First-principles data

- YSc2Al9 (P4/mmm): r²SCAN ħω_p (intraband, unscreened) 5.73 eV, lowest of the three principal unscreened plasma energies 5.64 eV, ħω of the lowest plasmon 15.34 eV, total solar absorptance of an opaque surface 40 %, VLT (10 nm film) 12 %, spectral width of the hyperbolic regime 0.00 eV
- As1 Ba1 F1 Zn1(101) (P4/nmm), outermost layer As, subsurface ZnF: r²SCAN out-of-plane displacement of outer arsenic atoms (positive away from the slab centre) -0.07 Å